DFT results

| crystal | symmetry | theory | remark | result |
|---|---|---|---|---|
| Be1 Na1 Sb1 | P63/mmc | LDA | - | unit cell volume (Z = 2) 130.5 Å³ |
| Ag1 Eu1 Ge2 Pt1 | I-4m2 | HSE | not the ground state | unit cell volume 202.2 Å³; number of atoms in the cell 10 |
| Al1 In1 O6 Sc2 | Cm | GGA-PBE | - | unit cell volume 238.7 Å³; number of atoms in the cell 20 |
| ThOs2P2 | P3221 | r2SCAN+rVV10 | - | unit cell volume 268.4 Å³; number of atoms in the cell 15 |
| magnesium potassium phosphate (KMgPO4) | Pna21 | r²SCAN | - | unit cell volume 415.2 Å³; number of atoms in the cell 28; volume per atom 14.83 Å³ |
| Y3TaO7 | Cmcm | BEEF-vdW | - | unit cell volume (Z = 4) 596.1 Å³ |
| LuRh2 Laves phase | - | PET-OMat-S (machine-learned potential) | - | unit cell volume (Z = 8) 415.3 Å³; volume per atom 17.31 Å³ |
| Au1 O8 Rb1 S2 | P-1 | GGA-PBEsol | - | unit cell volume (12 atoms) 184.1 Å³ |